First-principles data

formula  symmetry  theory  remark  net magnetic moment [μB per formula unit]
InGeAs  Imm2, orthorhombic  r2SCAN+rVV10  -  0.00
LiBaLa5Mo2Tc3O18  P1  HSE  -  3.0
CrCs₃Se₂S₂  Fmm2, orthorhombic  r2SCAN+rVV10  -  1.00
Nb₇Ti  Im3̄m, cubic  r²SCAN  the magnetic order is undecided  0.00
Li4CoCr3O8  P2/m  r2SCAN+U  -  0.00
Ba₂AsF  I4̄2d, tetragonal  r2SCAN+rVV10  -  0.00
CaCu2SiSeS3  Cm  r²SCAN  -  0.00
SrBa₃O₄  R3̄m, rhombohedral  r²SCAN  -  0.00
CrCu₂Na₂Te₄  C2/m, monoclinic  LDA  other calculations of this phase find no net moment  2.83
Ta₁₉C₂₀  I4/m, tetragonal  r²SCAN  -  0.00
CdI2-type VCl2  P-3m1  B3LYP  it relaxed far from the starting structure; in its own antiferromagnetic order  0.00
Be₂Pt₃Na  P4/mmm, tetragonal  r²SCAN  -  0.00
L12-ordered Pt₃Ni  -  r²SCAN  other calculations of this phase find no net moment  1.85
Cr3FeO6  Cmc21  PBE+U  another spin order may be lower  2.0
Co₅Mg₂B₄  Pbam, orthorhombic  r²SCAN  -  3.51
VNiRuGe  I-4m2  r²SCAN  -  0.95
In₃Sc₃TeO₁₂  R3, rhombohedral  r²SCAN  -  0.00
GaCr₂VO₆  R3, rhombohedral  r²SCAN  not the ground state  8.0
BiCoCd₂O₆  Cmc2₁, orthorhombic  PBE+U  another spin order may be lower  3.97
Ta₇BiO₁₉  P6̄c2, hexagonal  r²SCAN  -  0.00
RaN2  C2/c  r²SCAN  -  0.00
ilmenite-type magnesium metagermanate  -  r²SCAN  -  0.00
SnVS₄  P3m1, trigonal  GGA-PBEsol  another spin order may be lower  1.00
PtCsP  P6̄m2, hexagonal  r²SCAN  -  0.00